Task: estimate the HSE result for a (100)-oriented LiLaSn2 surface in Cmcm (11.3 Å film).
Answer: calculated band gap 0.00 eV

Q: What does r²SCAN give for SrMgPt in Pnma (remark: metallic, and in good metals electrons carry most of the heat)?
A: The bulk over shear modulus is 2.09, the longitudinal sound speed is 3.62 km/s, the transverse sound speed is 1.95 km/s, the mean sound speed is 2.18 km/s, the Debye temperature is 225 K and the minimum lattice thermal conductivity is 0.50 W/(m K).

Task: estimate the r²SCAN result for a (10-1)-oriented Ta12MoO33 surface in C2 (O-terminated, with a half layer of Ta, a half layer of O, O (out of 3 O), a half layer of Ta, 2 O (out of 3 O), a half layer of O, a half layer of Ta and O beneath, from the bulk band edges).
Answer: surface electron affinity 3.28 eV

Q: What does HSE06+SOC give for holes in Ba3Te2Se in Immm?
A: The highest power factor over relaxation time (300 K) is 7.3 ×10¹⁰ W/(m K² s), the highest power factor over relaxation time (600 K) is 23 ×10¹⁰ W/(m K² s) and the highest power factor over relaxation time (900 K) is 38 ×10¹⁰ W/(m K² s).

Q: What does r²SCAN give for Cs2PbBr4 in C2/m (+1% biaxial strain in the (010) plane)?
A: The calculated band gap is 3.31 eV.

Task: estimate the r2SCAN+rVV10 result for TiRu(110) grown on AlInAs2(100) [zincblende (110)] (remark: this method failed a lab check: work of separation).
Answer: work of separation 2.72 J/m²

Task: estimate the r²SCAN result for Ba3YRhO6 in R-3c.
Answer: nearest neighbours (Rh–O) 2.11 Å, nearest neighbours (Y–O) 2.28 Å and nearest neighbours (Ba–O) 2.67 Å

Task: estimate the EAM (force field) result for CoPt2Cu2Al in Fmm2 (remark: doubtful: it relaxed to a cell whose proportions differ from the given one's by over 8%).
Answer: volume 13.3 Å³/atom

Q: What does r²SCAN give for BaGa2H2 in P-3m1?
A: The states at the Fermi level per eV per atom of its element (Ba 5d) is 0.082, the states at the Fermi level per eV per atom of its element (Ga 4s) is 0.001, the states at the Fermi level per eV per atom of its element (Ga 4p) is 0.049 and the states at the Fermi level per eV per atom of its element (H 1s) is 0.002.

Task: estimate the LAK result for Rb3OsS4 in I4/mmm.
Answer: density of states within about 0.2 eV of the Fermi level 0.599 states/eV per atom, spin polarisation near the Fermi level 35.17 % and largest spin moment on one atom 1.195 μB

Task: estimate the r²SCAN result for Ti5VRh4 in P4/mmm.
Answer: volume 14.8 Å³/atom

Q: What does mBEEF give for CuCo5 in P-62m?
A: The density of states within about 0.2 eV of the Fermi level is 0.615 states/eV per atom, the spin polarisation near the Fermi level is -57.77 % and the largest spin moment on one atom is 1.818 μB.

Task: estimate the r²SCAN result for WPd6Au in P4/mmm.
Answer: states at Fermi level with spin-orbit coupling 0.35 per eV per atom

Q: What does r²SCAN give for BaCaAgZn in Amm2?
A: The mean Bader charge (Ba) is 1.07 e, the mean Bader charge (Ca) is 1.27 e, the mean Bader charge (Ag) is -1.38 e and the mean Bader charge (Zn) is -0.96 e.

Q: What does r²SCAN give for TiRuIr6 in Fm-3m?
A: The net moment is 0.00 μB/atom.

Task: estimate the r²SCAN result for Nb3Mo2 in I4/mmm.
Answer: electrons per atom (filled shells, Nb 4d) 4.2, band centre from the Fermi level (filled shells, Nb 4d) -1.95 eV, electrons per atom (filled shells, Mo 4d) 5.3 and band centre from the Fermi level (filled shells, Mo 4d) -1.94 eV